Simulation summary

formula & symmetry & theory & result \\
\hline
Ag$_{2}$SbBr$_{5}$ & Cm, no. 8 & r²SCAN+rVV10 & hull distance 89 meV per atom; cohesive energy 2.53 eV atom⁻¹; ρ$_{calc}$ 4.88 g/cm^3; E$_{form}$ (SOC) -0.454 eV atom⁻¹ \\
SrPd$_{4}$In$_{6}$ & I$\bar{4}$2m, no. 121 & r2SCAN & NN Pd–In separation 2.66 angstrom; NN Sr–Pd separation 3.35 angstrom \\